First-principles data

r2SCAN+U+rVV10 predicts that monoclinic KMnSnCl₅ (#15) has a hull distance of 83 meV/atom, a ρ of 2.69 g cm⁻³ and a formation enthalpy with spin-orbit coupling of -1.541 eV atom⁻¹. In the lab, SnCl4·5H2O (C2/c) shows a density of 2.2 g/cm³ (monoclinic). r2SCAN+rVV10 gives monoclinic SnCl₄·5H₂O (#15) a shear modulus of 7.9 GPa, an elastic modulus of 20.7 GPa, a Poisson coefficient of 0.32, a ρ of 2.38 g cm⁻³, a modulus of hydrostatic compression of 18.5 GPa and a universal anisotropy index A^U of 1.3. DFT (r2SCAN) gives Rh4Zn3Ge (P4/mmm) a ratio of absorption cross-section to particle volume for a small sphere suspended in water at wavelengths of 400 to 700 nm of 16 μm²/μm³ and a ratio of absorption cross-section to particle volume for a small sphere suspended in water at wavelengths of 700 to 1350 nm of 7.4 μm²/μm³. DFT (r2SCAN) predicts that ScZr2FeCu2Al3 (Amm2) has a largest sphere-integrated spin magnetic moment of 2.07 Bohr magnetons.